The (101) facet of RbCuO (No. 139) (terminated by half a plane of Rb over O) was studied in r²SCAN, where its depth of empty surface states below the conduction band minimum equals 0.31 eV and its tensile surface stress τ averaged over in-plane directions equals 0.2 N/m.
The (112) facet of Rb2Co3S4 (No. 72) (terminated by half a plane of Co over RbS) was studied in r²SCAN, where its depth of empty surface states below the conduction band minimum equals 0.16 eV and its tensile surface stress τ averaged over in-plane directions equals 0.2 N/m.